compound & symmetry & method & result \\
\hline
Tl3BiTe3 & R3c & r2SCAN+rVV10 & cell volume (hexagonal axes) 1423 Å³; number of atoms in the cell 42 \\
Na2PbSb2 & Ibam & HSE06 & cell volume (Z = 4) 706.7 Å³; volume per atom 35.33 Å³ \\